AlCo4Ni3 (P4/mmm) was studied in DFT (r2SCAN), where its conventional cell volume (8 atoms) equals 87.73 Å³.
GaZn2PtY (Imm2) was studied in DFT (r2SCAN), where its volume of the unit cell (Z = 2) equals 181.2 Å³ and its volume per atom equals 18.12 Å³.
AuCaGe (P-6m2) was studied in hybrid DFT (HSE06), where its conventional cell volume equals 64.11 Å³ and its number of formula units Z equals 1.
Within MACE-MPA-0 (machine-learned potential), SnTi2Sr3O9 (P4/mmm) is found to have a volume of the unit cell (Z = 1) of 191.8 Å³.
BiLaRa2O6 (R-3) was studied in DFT (r2SCAN), where its unit cell volume (hexagonal axes, 30 atoms) equals 528.3 Å³.
Within vdW-DF, SrAs2O6 (P-31m) is found to have a volume of the conventional unit cell of 123.0 Å³, a number of formula units Z of 1 and a volume per atom of 13.66 Å³.
α-AuTi was studied in r²SCAN-L, where its volume of the unit cell (4 atoms) equals 68.31 Å³ and its volume per atom equals 17.08 Å³.
Within DFT-LDA, ScLaO3 (P-6m2) is found to have a conventional cell volume of 89.76 Å³ and a number of formula units Z of 1.
W3SeS4Te (Cm) was studied in HSE06+D3, where its conventional cell volume (Z = 2) equals 355.5 Å³.
Within r²SCAN+rVV10, ZnAu2SiTe4 (I-42m) is found to have a volume of the unit cell (16 atoms) of 462.7 Å³.
Within vdW-DF3-opt2, stannite SnCdCu2Se4 (I-42m) is found to have a unit cell volume of 396.0 Å³ and a number of formula units Z of 2.
AlNd2NO3 (I4mm) was studied in MACE-MPA-0 (machine-learned potential), where its unit cell volume equals 173.6 Å³ and its number of formula units Z equals 2.
Within DFT (r2SCAN), Ta2Tm2C3 (C2/m) is found to have a unit cell volume of 209.2 Å³ and a number of atoms in the cell of 14.
PtY2As2 (P6_3/mmc) was studied in DFT (r2SCAN), where its conventional cell volume equals 222.7 Å³ and its number of formula units Z equals 2.
Within r²SCAN+rVV10, InMo2N3 (P21) is found to have a cell volume of 300.5 Å³ and a number of formula units Z of 4.
Nb3ZrC3 (R3m) was studied in r²SCAN+SOC, where its conventional cell volume (hexagonal axes) equals 273.2 Å³, its number of formula units Z equals 3 and its volume per atom equals 13.01 Å³.
Within DFT (PBEsol), PdPt4Fe (P4/mmm) is found to have a conventional cell volume (6 atoms) of 86.39 Å³.
MgSO4 (I-4) was studied in SevenNet-0 (machine-learned potential), where its volume of the unit cell (12 atoms) equals 214.0 Å³.
Within rVV10, CO (Pnma) (remark: doubtful: two programs disagree under rVV10) is found to have a cell volume (Z = 4) of 152.3 Å³ and a volume per atom of 19.03 Å³.
Al4NAs3 (Pmm2) was studied in DFT (r2SCAN), where its unit cell volume (Z = 1) equals 152.1 Å³.
WTiSi2C4 (P3m1) was studied in r²SCAN+SOC, where its unit cell volume (Z = 1) equals 92.89 Å³ and its volume per atom equals 11.61 Å³.
Within DFT (r2SCAN), SnC (R3m) is found to have a unit-cell volume (hexagonal axes, 174 atoms) of 2796 Å³.
Cr3FeTb4O12 (P2/m) was studied in r²SCAN+rVV10, where its conventional cell volume (20 atoms) equals 215.6 Å³.
Zn2Cd3S3Se2 (Imm2) was studied in Stillinger-Weber (force field), where its unit cell volume equals 476.3 Å³, its number of formula units Z equals 2 and its volume per atom equals 23.81 Å³.